DFT results

With MACE-MPA-0 (machine-learned potential), we obtain for orthorhombic KCuS in Cmcm a unit cell volume (12 atoms) of 269.5 Å³.
Calculations on Hf6AlSiC4 in P-6m2 with DFT-LDA yield a unit cell volume (Z = 1) of 172.0 Å³.